First-principles data

crystal & symmetry & functional & remark & result \\
\hline
YAgAl & Imm2 & r²SCAN & metallic, and in good metals electrons carry most of the heat & ratio of bulk modulus to shear modulus 1.79; compressional wave velocity 4.95 km/s; transverse acoustic velocity 2.80 km/s; average sound speed v$_{avg}$ 3.12 km/s; θ$_{D}$ 334 K; minimum lattice thermal conductivity κ$_{min}$ 0.76 W/mK \\
NpHg$_{2}$O$_{4}$ & P$\bar{1}$, No. 2 & r2SCAN+rVV10 & - & modulus of rigidity 20 GPa; modulus of elasticity in tension 52 GPa \\
TaTmSi & P4/nmm, No. 129 & r²SCAN & - & ω$_{p}$,mid/ω$_{p}$,max (principal values) 1; flat-surface absorptance averaged over the solar spectrum 50 %; T$_{vis}$ (daylight, 200 nm thick film) 0.00 %; plasmonic quality factor −ε$_{1}$/ε$_{2}$ at 555 nm 0.00; optical reflectivity at a wavelength of 555 nm 47 %; ΔR between polarizations at 555 nm 3 points \\
VNbO$_{4}$ & I4$_{1}$/a, No. 88 & r2SCAN+U & - & magnetization 0.38 T \\